First-principles data

Q: What does r2SCAN meta-GGA give for Ca2Cu2In (space group Immm) (element: H)?
A: The mean binding energy of H in the voids is 0.38 eV per atom, the swelling on filling with H is 11.8 %, the H atoms taken up per formula unit is 4 and the energy above rivals once filled with H is 129 meV per atom.